Computed values

Q: What does DFT-r2SCAN give for tetragonal TiTa2Ru3 (P4/mmm)?
A: The volume of the conventional unit cell (6 atoms) is 91.54 Å³.

Q: What does DFT-HSE06 give for cubic W3Ru (Pm-3n)?
A: The volume of the conventional unit cell (8 atoms) is 122.5 Å³.

Task: estimate the r²SCAN+rVV10 result for thiospinel CuIr2S4 (Fd-3m).
Answer: cell volume V 946.4 Å³ and number of formula units Z 8

Task: estimate the DFT-PBEsol result for trigonal In4NAsBi2 (P3m1).
Answer: unit-cell volume 231.2 Å³, number of atoms in the cell 8 and volume per atom 28.90 Å³

Q: What does PET-OMat-S (machine-learned potential) give for hexagonal Sc3ZnAl3Si2 (P-62m)?
A: The unit cell volume is 156.2 Å³, the number of formula units Z is 1 and the volume per atom is 17.35 Å³.

Q: What does SOGGA give for tetragonal Ge4SnO5 (I4)?
A: The unit cell volume is 277.9 Å³ and the number of formula units Z is 2.

Q: What does DFT (LDA) give for trigonal Hf3S3SeTe2 (P31m)?
A: The cell volume is 214.1 Å³ and the number of atoms in the cell is 9.

Task: estimate the PBE+D3 result for wurtzite gallium arsenide.
Answer: cell volume 94.57 Å³ and number of atoms in the cell 4

Task: estimate the DFT-r2SCAN result for hexagonal Zn3Ga4N6 (P63mc).
Answer: cell volume V 298.7 Å³ and number of formula units Z 2

Q: What does DFT-HSE06 give for monoclinic Sc6AsPS4 (C2/m)?
A: The conventional cell volume is 435.6 Å³ and the number of atoms in the cell is 24.

Task: estimate the DFT-r2SCAN result for CuFe2S4 (R3m).
Answer: volume of the conventional unit cell (hexagonal axes, 42 atoms) 653.1 Å³

Task: estimate the DFT-r2SCAN result for Pb6S5Se (C2/m).
Answer: unit cell volume 651.2 Å³ and number of atoms in the cell 24

Q: What does DFT-PBEsol give for orthorhombic Co2Ni3Cu2Al7 (Amm2)?
A: The unit cell volume (Z = 2) is 333.1 Å³.

Task: estimate the r²SCAN+rVV10 result for tetragonal TcIn14Al16SnSb32 (P-42m).
Answer: cell volume 2020 Å³ and number of atoms in the cell 64

Q: What does r²SCAN+rVV10 give for Mg2In2Se5 (R3m)?
A: The cell volume V (hexagonal axes) is 688.8 Å³ and the number of atoms in the cell is 27.

Q: What does PET-OMAD-S (machine-learned potential) give for orthorhombic copper germanium selenide?
A: The unit-cell volume is 253.6 Å³ and the number of formula units Z is 2.

Task: estimate the r²SCAN+D4 result for CsSiH2 (C2).
Answer: volume of the conventional unit cell (Z = 4) 433.4 Å³

Task: estimate the rVV10 result for Tl2Ga2S3Te (P3m1).
Answer: conventional cell volume 224.8 Å³ and number of formula units Z 1

Q: What does PET-MAD-S 1.6+D3(BJ) (machine-learned potential) give for trigonal Fr3HCl2 (P-3m1)?
A: The unit cell volume (Z = 1) is 232.5 Å³ and the volume per atom is 38.75 Å³.

Q: What does DFT-PBEsol give for monoclinic Hf2TiVN2 (Pm)?
A: The volume of the unit cell (Z = 1) is 78.21 Å³ and the volume per atom is 13.03 Å³.

Task: estimate the DFT-HSE06 result for orthorhombic Ba3NiRu2Ir3As6 (F222).
Answer: volume of the unit cell 1266 Å³ and number of formula units Z 4

Task: estimate the DFT-PBEsol result for TiAlNb2C4 (C2/m).
Answer: volume of the conventional unit cell (Z = 2) 166.3 Å³ and volume per atom 10.39 Å³

Task: estimate the DFT-r2SCAN result for tetragonal BaCr2As2 (I4/mmm).
Answer: unit cell volume (Z = 2) 226.0 Å³

Task: estimate the MACE-MPA-0 (machine-learned potential) result for rhombohedral Sc2PbTiO6 (R3).
Answer: volume of the unit cell (hexagonal axes, Z = 3) 385.4 Å³

Q: What does DFT-PBEsol give for hexagonal HfTiSi (P-62m)?
A: The unit-cell volume (9 atoms) is 150.9 Å³ and the volume per atom is 16.77 Å³.

Task: estimate the SCAN result for tetragonal VPt (P4/mmm).
Answer: unit cell volume 27.12 Å³, number of formula units Z 1 and volume per atom 13.56 Å³

Q: What does MACE-MPA-0 (machine-learned potential) give for Ag3NO3Se (R3c)?
A: The volume of the unit cell (hexagonal axes, 48 atoms) is 760.7 Å³ and the volume per atom is 15.85 Å³.

Q: What does r²SCAN+rVV10 give for triclinic Y2TaTe5 (P-1)?
A: The cell volume V (32 atoms) is 1045 Å³.

Q: What does DFT-r2SCAN give for SrGa4O7 (C2/c)?
A: The volume of the unit cell (48 atoms) is 685.4 Å³.

Task: estimate the DFT-r2SCAN result for monoclinic KCuTiSeS2 (P21/m).
Answer: cell volume (Z = 2) 257.4 Å³

Q: What does DFT-PBEsol give for monoclinic Sn4S5Se2Te (Cm)?
A: The conventional cell volume is 604.2 Å³, the number of formula units Z is 2 and the volume per atom is 25.17 Å³.

Q: What does PET-OMat-S (machine-learned potential) give for cubic Hf4C3N (Pm-3m)?
A: The unit cell volume is 98.44 Å³ and the number of formula units Z is 1.